Q: What does DFT-r2SCAN give for CaAsO₂Br [No. 11]?
A: The average electron effective mass is 0.93 m₀.

Q: What does r²SCAN+rVV10 give for YLaSe₃ [No. 63]?
A: The density is 5.63 g/cc, the energy relative to competing phases is -1 meV/atom and the crystal binding energy relative to isolated atoms is 5.62 eV/atom.